DFT results

MoMn₃AlAs₄ (Cm, #8)
functional: r²SCAN+rVV10
remark: the magnetic order is undecided
maximum on-site magnetic moment: 4.05 μ_B
magnetization: 0.00 T
absolute DOS spin polarization at EF: 0.00 %
energy of the lowest non-ferromagnetic order relative to the ferromagnetic state: -48 meV per magnetic atom

Sr₃Zn₄Sn₄ (Immm, #71)
functional: r²SCAN
reflectance dip wavelength: 560 nm
reflectivity at the dip: 45 %

Ga4GeSb2Te (I-4)
functional: HSE06
theoretical VBM–CBM gap: 1.0 eV

KLiPuS3 (Cmcm)
functional: r²SCAN
average atomic basin volume of potassium from Bader analysis: 22.1 Å^3
average atomic basin volume of lithium from Bader analysis: 3.3 Å^3
average atomic basin volume of plutonium from Bader analysis: 19.0 Å^3
average atomic basin volume of sulfur from Bader analysis: 34.0 Å^3